r2SCAN meta-GGA run on SrIrIn₂ in Cmcm, No. 63, 4f core orbital of iridium, reference: iridium, in space group 225 finished: core-level binding energy referenced to the Fermi level = 59.20 eV, core-level ΔEb = -1.60 eV, initial-state contribution to the core-level shift = -1.83 eV, final-state contribution to the CLS = 0.23 eV
r2SCAN meta-GGA run on Sr₁₁Mg₂Si₁₀ in C2/m, No. 12, 2p core orbital of silicon, reference: silicon, in space group 227 finished: core-level binding energy referenced to the Fermi level = 98.33 eV, core-level ΔEb = -0.46 eV, initial-state contribution to the core-level shift = -0.06 eV, final-state contribution to the CLS = -0.40 eV
r2SCAN meta-GGA run on FeB-type titanium monoboride, 1s core orbital of boron, reference: ZrB2, in space group 191 finished: core-level binding energy referenced to the Fermi level = 186.45 eV, core-level ΔEb = -1.45 eV, initial-state contribution to the core-level shift = -1.22 eV, final-state contribution to the CLS = -0.23 eV
r2SCAN meta-GGA run on YPd in Cmcm, No. 63, 3d core orbital of palladium, reference: palladium, in space group 225 finished: core-level binding energy referenced to the Fermi level = 336.62 eV, core-level ΔEb = 1.54 eV, initial-state contribution to the core-level shift = 0.82 eV, final-state contribution to the CLS = 0.71 eV